When Ba₄In₃Ge (Pmm2) is calculated with r2SCAN meta-GGA, the net magnetic moment is 0.00 μB per atom.